We ran DFT (r2SCAN) on ordered Hf₀.₅Zr₀.₅Fe₂ (F4̄3m) and found that its shear modulus is 90.7 GPa, its Young's modulus is 225 GPa, its Poisson ratio is 0.24, its density is 9.29 g/cm³, its hydrostatic bulk modulus is 144 GPa and its universal anisotropy index is 0.11.
When NaLiCeSe3 (P21/m) is calculated with r2SCAN+rVV10, the electrons per atom (filled shells, Ce 5d) is 2.2, the electrons per atom (filled shells, Ce 4f) is 1.0, the band centre from the valence band top (filled shells, Ce 4f) is -0.69 eV, the electrons per atom (filled shells, Se 4p) is 4.7 and the band centre from the valence band top (filled shells, Se 4p) is -1.39 eV.
When AlNb₃O₆ (P6₃22) (temperature: 300) is calculated with Boltzmann equation in PET-MAD, on a structure that the potential relaxed and DFT didn't, the mean lattice thermal conductivity at 300 K by the Boltzmann equation in a learned potential is 22.23 W/(m K), the lattice thermal conductivity in its best direction at 300 K by the Boltzmann equation in a learned potential is 27.05 W/(m K), the lattice thermal conductivity in its worst direction at 300 K by the Boltzmann equation in a learned potential is 12.58 W/(m K), the ratio of the best direction's lattice thermal conductivity to the worst's at 300 K by the Boltzmann equation in a learned potential is 2.15, the mean lattice thermal conductivity with one isotope of each element at 300 K by the Boltzmann equation in a learned potential is 22.30 W/(m K) and the mean width of the phonons, as a share of their frequency, at 300 K by the Boltzmann equation in a learned potential is 0.74 %.
When P63/mmc Ti(0001) on P63/mmc InSe(0001) is calculated with r2SCAN+rVV10 with HSE06 band edges (remark: this method failed a lab check: a barrier's change between two metals on one substrate), the electron barrier is 0.616 eV and the hole barrier is 0.505 eV.
When a neutral I vacancy (site 1 of 3) in Mg2BrI3 (Pm) (24-atom cell) is calculated with optB88-vdW, the net spin moment of the cell is 1 μB and the largest spin moment on one atom is 0.035 μB.
We ran DFT (PBEsol) on AgCuAl₄ (P4/mcc) (remark: without LO-TO splitting) and found that its top optical phonon is 310 cm-1.
When Mg on Cu's site in Cu2HfTe2S (C2/m) (site 4i at 0.05 0 0.14) is calculated with hybrid DFT (HSE06), the transition level above valence band (+1/0) is 0.38 eV and the transition level below conduction band (+1/0) is 0.03 eV.
When antisite Mg on the Ag sublattice in alpha-MgAgSb (4a site at x = 0, y = 0, z = 0.25, growth conditions giving the lowest defect formation energy) is calculated with r2SCAN with HSE06 band edges (remark: further charges may be stable), the formation energy with Fermi level in mid gap is 0.41 eV.
We ran DFT (r2SCAN) on TiMnFeGa (F-43m) and found that its plasma frequency is 4.39 eV, its rms Fermi velocity is 4.47 ×10⁵ m/s, its resistivity times mean free path is 12.8 ×10⁻¹⁶ Ω m² and its spin polarisation of current is 71 %.
When RbCmP₄O₁₂ (C2/c) is calculated with DFT (r2SCAN), the net moment is 7 μB per formula unit and the magnetisation is 0.33 T.
When the (12-32) surface of AlCr3VS8 (R3m) (ending in S over CrS (out of Cr2S3), VS2 (out of CrVS4) and Al, from the bulk band edges) is calculated with hybrid DFT (HSE06), the surface electron affinity is 5.2 eV.
When Ti₂NiGa₂ (P4/mbm) is calculated with DFT (r2SCAN), the absorption of a small sphere in water (400 to 700 nm) is 13 μm²/μm³ and the absorption of a small sphere in water (700 to 1350 nm) is 4.2 μm²/μm³.
When LiWO₃ (C2/m) is calculated with r2SCAN+U, the net moment is 0.0 μB/atom.
When Ba₂CaIrO₆ (Fm3̄m) is calculated with DFT (r2SCAN), the distance to the next valence band of its spin is 0.26 eV.
We ran r2SCAN+SOC on Ti₂NbB₂ (P4/mbm) (lattice parameters set to Ti₂VB₂ values) and found that its density of states within about 0.2 eV of the Fermi level is 0.778 states/eV per atom.
When Mg₂Ti(CN₂)N₂ (R3̄m) is calculated with r2SCAN+rVV10, the net moment is 0.0 μB/atom.
When the Pt(111)–Y₂SiO₅(1̄11) (X2 oxyorthosilicate type) interface is calculated with r2SCAN+rVV10, the spacing is 2.10 Å.
When Hf₂NbSe₂Te₄ (P3m1) is calculated with hybrid DFT (HSE06), the density of states within about 0.2 eV of the Fermi level is 0.313 states/eV per atom.
When a substitutional P impurity at the S site in SrS₂ (C2/c) (substituted fraction x = 1/16) is calculated with DFT (r2SCAN), the net spin moment of the cell is 1 μB and the largest spin moment on one atom is 0.296 μB.
When NaInSi2O6 (C2/c) is calculated with hybrid DFT (HSE06), the calculated band gap is 5.6 eV.
When BaAuSi₃ (I4mm) is calculated with DFT (r2SCAN), the nearest neighbours (Au–Si) is 2.54 Å, the nearest neighbours (Si–Si) is 2.57 Å and the nearest neighbours (Ba–Si) is 3.34 Å.
When ScInO₃ (P2/m) is calculated with BLYP (remark: doubtful), the hole mass (harmonic mean over directions) is 2.430 m_e.
When Zn₂SbBr (P4̄m2) is calculated with DFT (PBEsol), the bulk modulus is 35 GPa.
When Mg2CdTeSe2 (Cmc21) is calculated with strained cells' levels (r2SCAN, without spin-orbit coupling), the electrons' deformation potential is 3.6 eV.